DFT results

## Sn5BiSb4 in I4/mmm
r²SCAN+rVV10 results
remark: metallic, and in good metals electrons carry most of the heat
K/μ: 1.92
longitudinal wave velocity: 3.69 km s⁻¹
transverse acoustic velocity: 2.04 km s⁻¹
average sound velocity: 2.28 km s⁻¹
characteristic Debye temperature Θ: 221 K
κ_L,min: 0.46 W/(m·K)

## MgNiAu2O6 in C2/c
r²SCAN+U results
remark: metallic, and in good metals electrons carry most of the heat
K/μ: 2.12
longitudinal wave velocity: 4.96 km s⁻¹
transverse acoustic velocity: 2.67 km s⁻¹
average sound velocity: 2.98 km s⁻¹
characteristic Debye temperature Θ: 392 K
κ_L,min: 1.1 W/(m·K)